compound & space group & method & result \\
\hline
Cd1 Ti3 & Pm-3m, no. 221 & r2SCAN & volume of the conventional unit cell 73.04 Å³; number of formula units Z 1 \\
As1 Li1 Mn1 & P4/nmm, no. 129 & PET-OMat-S (machine-learned potential) & volume of the conventional unit cell (6 atoms) 89.34 Å³ \\
Hg1 O3 V1 & P-1, no. 2 & LDA+U & volume of the conventional unit cell (Z = 2) 131.9 Å³ \\
Hf1 Nb2 Si4 Ta1 & Pmmm, no. 47 & PBE & volume of the conventional unit cell 130.1 Å³; number of formula units Z 1 \\
C1 S1 Sc1 Y1 & R3m, no. 160 & HSE06 & volume of the conventional unit cell (hexagonal axes, Z = 3) 204.0 Å³ \\
CsCl-type DyAl & - & PBEsol+U & volume of the conventional unit cell (Z = 1) 48.57 Å³ \\
C4 Mg1 N8 Zn3 & R-3m, no. 166 & HSE06 & volume of the conventional unit cell (hexagonal axes) 518.4 Å³; number of atoms in the cell 48; volume per atom 10.80 Å³ \\
AlP & Pbca & r²SCAN+rVV10 & volume of the conventional unit cell 665.0 Å³; number of atoms in the cell 32 \\
BaCuScS3 & Cmcm & HSE06 & volume of the conventional unit cell 513.1 Å³; number of formula units Z 4 \\
trirutile-type magnesium bismuthate & - & HSE06 & volume of the conventional unit cell 226.1 Å³; number of atoms in the cell 18 \\
CsCl-type strontium telluride & - & MS2 & volume of the conventional unit cell (2 atoms) 67.27 Å³ \\
Hf2 Mo1 O6 Pt1 & Cmmm, no. 65 & r2SCAN & volume of the conventional unit cell 251.0 Å³; number of atoms in the cell 20 \\
NaCl-type terbium arsenide & - & r2SCAN & volume of the conventional unit cell 198.5 Å³; number of atoms in the cell 8 \\
V2N & R-3m & PBE & volume of the conventional unit cell (hexagonal axes) 96.12 Å³; number of atoms in the cell 9 \\
Au1 S3 Sr1 Y1 & Cmcm, no. 63 & r²SCAN+SOC & volume of the conventional unit cell 547.8 Å³; number of atoms in the cell 24 \\
Ca1 N1 Sr1 & R3m, no. 160 & r2SCAN & volume of the conventional unit cell (hexagonal axes, Z = 3) 240.4 Å³; volume per atom 26.71 Å³ \\
F2 H4 K2 Mg1 Zn1 & I4/mmm, no. 139 & PET-MAD-S 1.6 (machine-learned potential) & volume of the conventional unit cell (20 atoms) 248.6 Å³ \\
barium germanate & Amm2, no. 38 & PBE & volume of the conventional unit cell 151.1 Å³; number of formula units Z 2 \\
Cs1 Mg1 Si1 Te3 & Pbcn, no. 60 & r²SCAN+rVV10 & volume of the conventional unit cell (Z = 8) 1778 Å³ \\
C1 Hf1 N1 Zr1 & Cm, no. 8 & PBEsol & volume of the conventional unit cell 96.40 Å³; number of atoms in the cell 8; volume per atom 12.05 Å³ \\
calcium & P6$_3$/mmc, no. 194 & r²SCAN+rVV10 & volume of the conventional unit cell (10 atoms) 427.2 Å³; volume per atom 42.72 Å³ \\
Ba2 Be1 O5 Sr2 & C2/m, no. 12 & r2SCAN & volume of the conventional unit cell 657.2 Å³; number of formula units Z 4 \\
Ca1 Fe1 O2 & P4/mmm, no. 123 & PBE & volume of the conventional unit cell (Z = 1) 47.77 Å³ \\
ZnCuMo2O8 & P-1 & r2SCAN & volume of the conventional unit cell (12 atoms) 138.1 Å³ \\